Computed values

Formula  Symmetry  System  Method  Remark  Result
tetragonal Sb2 Zr1  I4/mcm  -  r2SCAN  -  ρλ along the worst axis 98.5 ×10⁻¹⁶ Ω m²
ZnGeAs2  P-4m2  -  HSE06 with spin-orbit coupling  -  momentum-space separation Δk of the Weyl nodes nearest the Fermi energy from HSE06 0.00 Å⁻¹; log10 conduction-band electron density (cm⁻³, HSE06, T = 300 K) 17.5
tetragonal Ca2 Pd9 Zr1  P4/mmm  -  r2SCAN  -  ε_2 at 0.5 eV excluding the intraband (Drude) term 52; ε_2 at 0.75 eV excluding the intraband (Drude) term 22; ε_2 at 1 eV excluding the intraband (Drude) term 14; ε_2 at 1.25 eV excluding the intraband (Drude) term 17; ε_2 at 1.5 eV excluding the intraband (Drude) term 16; ε_2 at 2 eV excluding the intraband (Drude) term 26
Mg6Cd9BiSe14  Cm  -  r2SCAN  -  maximum site-projected spin moment 0.290 μ_B
monoclinic H2 O8 Sr1 Te2  C2/c  -  HSE06  -  computed band-gap energy 4.20 eV
tetragonal Al1 Cu2 Ga1 Ir2 Ti2  P-4m2  -  r2SCAN  -  E_f -0.64 eV/atom
orthorhombic Ca1 Hf2 O6 Sr1  Imm2  -  HSE06  without LO-TO splitting  highest optical phonon frequency at Γ 820 cm⁻¹
orthorhombic Ag1 Ga1 In1 Sn1  Pmm2  -  r2SCAN  -  Sn-5p N(E_F) per eV per Sn atom 0.36
Cd3Zn3S2Te4  P3m1  -  r2SCAN  -  minimum optical phonon frequency ω_min at the Γ point (imaginary modes negative) 20.22 cm⁻¹
monoclinic In2 Nb1 O8 Ta1  P2  -1.5% equibiaxial strain in (010)  PBEsol  -  computed smallest direct gap 3.603 eV
triclinic Gd2 O7 Si2  P-1  -  r2SCAN  without LO-TO splitting  highest optical phonon frequency at Γ 1026 cm⁻¹
Ni7Si  Fm-3m  -  r2SCAN  -  Raman efficiency of the strongest peak 0 ×10⁻⁹ per cm per sr; spectrally integrated Raman efficiency (all bands) 0 ×10⁻⁹ per cm per sr
trigonal B4 F25 Mg2 Sb3  P3  -  r2SCAN+rVV10  -  bulk modulus B 30 GPa
Bi4Te3 (10-14) (R-3m) covered by Bi2Te3 (0001) (R-3m)  -  -  r2SCAN+rVV10  -  work of separation (WoS) 0.277 J m⁻²; shortest nearest-neighbor distance across the interface 3.43 angstrom; interfacial dipole 0.245 eV
cubic perovskite BaPbO3  -  -  r2SCAN+rVV10  -  D(E) averaged from about 0.4 eV below to about 0.4 eV above E_F 0.285 states/eV per atom
tetragonal Al1 Mg2 Rh2  P4/mbm  -  r2SCAN  -  ratio of absorption cross-section to particle volume for a small sphere suspended in water at wavelengths of 400 to 700 nm 19 μm²/μm³; ratio of absorption cross-section to particle volume for a small sphere suspended in water at wavelengths of 700 to 1350 nm 3.5 μm²/μm³
BaAlGaB2O7  R3  +1.2% uniaxial strain along [11-20]  HSE06  -  computed smallest direct gap 6.136 eV
orthorhombic Au6 Pd1 Zn5  Cmmm  -  r2SCAN  -  density of states at the Fermi level 0.29 per eV per atom
amorphous (ZnO)0.624(GeO2)0.237(In2O3)0.075(SnO2)0.065  -  -  r2SCAN+rVV10  a learned potential made the glass; this method failed its lab check; its conductivities tend to be low  Allen–Feldman thermal conductivity κ_AF at 300 K 0.719 W/m·K; thermal diffusivity D at T = 300 K 0.282 mm²/s
cubic B12 Ca1 La1  Fm-3m  -  r2SCAN  -  free-carrier plasma frequency 3.99 eV; root-mean-square Fermi velocity 8.93 ×10⁵ m/s; ρλ 27.9 ×10⁻¹⁶ Ω m²
tetragonal Mg2 N4 Si1 Sn1  I-42m  -  r2SCAN  -  total (electronic + ionic) dielectric constant 8.9
hexagonal Cs1 Ga1 Sb4 Ti3  P6/mmm  (0001) surface plane  r2SCAN+rVV10  -  surface energy 0.29 J m⁻²
cubic Cr4 Ga1 Se8  F-43m  300 K  r2SCAN  metallic, and in good metals electrons carry most of the heat; the lattice part leaves out scattering by electrons, so may be too high  κ_ph 6.5 W/m·K; κ_L (isotopically pure) 6.7 W/m·K; lattice thermal conductivity at a grain size of 100 nm 3.5 W/m·K; phonon thermal diffusivity D_ph 3.7 mm²/s; volumetric heat capacity at constant volume 1.79 MJ/(m³ K); anharmonic phonon line width in % of frequency (heat-capacity-weighted average) 0.75
tetragonal Ge4 Ir3 La2 Ni1  P-4m2  -  r2SCAN  -  La 5d orbital occupancy per atom 2.2; E_F-referenced center of mass of the occupied La 5d partial DOS -2.84 eV; La 4f orbital occupancy per atom 0.2; E_F-referenced center of mass of the occupied La 4f partial DOS -1.93 eV; Ni 3d orbital occupancy per atom 8.8; E_F-referenced center of mass of the occupied Ni 3d partial DOS -2.12 eV